DFT results

## LaIrGe2 [Cmcm]
PBEsol results
cell volume: 325.7 Å³
number of formula units Z: 4

## MoFe2Co2Be18 [Fd-3m]
r2SCAN results
cell volume V: 1641 Å³
number of formula units Z: 8

## BeCd3S2Se2 [R3m, rhombohedral]
PET-MAD-S 1.6 (machine-learned potential) results
unit cell volume (hexagonal axes, Z = 3): 467.3 Å³

## Cl6Cs2Pt [Fm-3m, cubic]
PBE results
unit cell volume (Z = 4): 1189 Å³

## kappa-AlCCo3
PBEsol results
volume of the conventional unit cell: 49.82 Å³
number of atoms in the cell: 5

## Cr3(PO4)2 [P21/c]
r2SCAN+U results
volume of the unit cell (Z = 2): 306.5 Å³
volume per atom: 11.79 Å³

## Bi2Hf3W3 [R32, rhombohedral]
PBE results
cell volume (hexagonal axes, 24 atoms): 476.9 Å³

## MgSe4Y2 [Ama2, orthorhombic]
PET-MAD-S 1.6+D3(BJ) (machine-learned potential) results
unit cell volume (28 atoms): 892.6 Å³